First-principles data

formula & space group & method & result \\
\hline
monoclinic Re$_{2}$SCl$_{8}$ & C2/m & r²SCAN+rVV10 & field gradient Vzz (Re) 20.9 ×10²¹ V/m²; field gradient's asymmetry (Re) 0.74; quadrupole coupling size (Re) 981 MHz; highest NQR line (Re) 271 MHz; field gradient Vzz (S) -6.99 ×10²¹ V/m²; field gradient's asymmetry (S) 0.54 \\
BaZr2N3 & Immm & DFT (r2SCAN) & field gradient Vzz (Ba) 12.5 ×10²¹ V/m²; field gradient's asymmetry (Ba) 0.39; quadrupole coupling size (Ba) 71.4 MHz; highest NQR line (Ba) 36.6 MHz; field gradient Vzz (Zr) 2.39 ×10²¹ V/m²; field gradient's asymmetry (Zr) 0.78 \\
monoclinic KMgCrSe$_{3}$ & P2$_{1}$/m & r²SCAN+rVV10 & field gradient Vzz (K) -0.56 ×10²¹ V/m²; field gradient's asymmetry (K) 0.55; quadrupole coupling size (K) 0.810 MHz; highest NQR line (K) 0.425 MHz; field gradient Vzz (Mg) -1.03 ×10²¹ V/m²; field gradient's asymmetry (Mg) 0.74 \\
rhombohedral Zr$_{2}$Au$_{2}$Zn$_{15}$ & R$\bar{3}$m & DFT (r2SCAN) & field gradient Vzz (Zr) -1.33 ×10²¹ V/m²; field gradient's asymmetry (Zr) 0.00; quadrupole coupling size (Zr) 5.65 MHz; highest NQR line (Zr) 1.69 MHz \\